{"formula": "monoclinic Cu10In7", "sg": "C2/m, #12", "xc": "r2SCAN meta-GGA", "bulk modulus [GPa]": 103}
{"formula": "tetragonal MnN", "sg": "I4/mmm, #139", "case": "sulfur-for-nitrogen substitution, 1 in 16", "xc": "HSE06 hybrid DFT", "remark": "doubtful: it includes the strain energy of another functional's geometry", "substitution energy [eV]": 1.11}
{"formula": "trigonal ordered Ga0.875Al0.125Te0.5Se0.5", "sg": "P3m1, #156", "case": "neutral gallium vacancy defect (site 3 of 7), 48-atom cell", "xc": "HSE06+D3(BJ)", "computed widest band gap in the vicinity of the Fermi level [eV]": 0.418, "computed energy of the lowest unoccupied state relative to the highest occupied state [eV]": 0.000}
{"formula": "tetragonal CsZn4BiAs2", "sg": "P4/mmm, #123", "case": "+2% uniaxial strain along [001], other dimensions held", "xc": "r2SCAN meta-GGA", "lowest q = 0 optical phonon frequency ν_opt (minus sign if imaginary) [cm^-1]": -40.42}
{"formula": "Na2HgO2", "sg": "I4/mmm", "case": "O vacancy", "xc": "r2SCAN with HSE06 band edges", "remark": "further charges may be stable", "unpaired electron number in the q = +1 state": 1, "unpaired electron number in the q = 0 state": 0.00}
{"formula": "rhombohedral BaBiO3", "xc": "r2SCAN with HSE06 band edges", "p-type Fermi-level pinning energy relative to the valence band maximum [eV]": 0.31}
{"formula": "trigonal Na2H6PtO6", "sg": "P-3, #147", "case": "2D sheet, 1 layer", "xc": "rVV10", "energy of cleavage [J/m^2]": 0.62}
{"formula": "tetragonal LaAc4N5", "sg": "I4, #79", "xc": "r2SCAN meta-GGA", "effective mass of holes in the a–b plane [m0]": 0.59, "effective hole mass along the crystallographic c axis [m0]": 1.2}